Simulation summary

| Compound | Space group | Case | Theory | Result |
|---|---|---|---|---|
| NiInGa | F-43m, cubic | - | r2SCAN | real dielectric function ε1(633 nm) -3.5; imaginary part of the dielectric function at 633 nm 11 |
| CuO | P42/mmc, tetragonal | +1.5% shear deformation between [001] and [100] | r2SCAN | D(E) averaged from about 0.2 eV below to about 0.2 eV above EF 0.539 states/eV per atom; average Fermi velocity 3.062 10⁵ m/s; total energy per atom referenced to zero strain 0.054 meV/atom; shearing stress 0.113 GPa |